Formula	Space group	Functional	Remark	Result
Ta2NbGe2Si4	C222, No. 21	r2SCAN	-	unit cell volume (Z = 2) 269.8 Å³; volume per atom 14.99 Å³
Sc2Se2Te	Immm, No. 71	HISS	-	unit cell volume (Z = 2) 270.0 Å³
ordered TaIn0.5Al0.5	I-4m2, No. 119	mBEEF	-	unit cell volume 140.9 Å³; number of atoms in the cell 8; volume per atom 17.62 Å³
RbSnBi	P63mc	r2SCAN	-	unit cell volume 247.0 Å³; number of atoms in the cell 6
CaSb	P63/mmc	SG4	doubtful: the k-mesh, or the interpolation on it, may be too coarse	unit cell volume (4 atoms) 126.2 Å³; volume per atom 31.55 Å³
Nb7TaHf	Cm, No. 8	PBEsol	-	unit cell volume (Z = 2) 322.4 Å³
Sn2Ba	Pnma, No. 62	B3LYP	-	unit cell volume 956.0 Å³; number of formula units Z 8; volume per atom 39.83 Å³
ordered Ge0.2Sn0.8S	R-3m, No. 166	HSE06	-	unit cell volume (hexagonal axes, 30 atoms) 705.4 Å³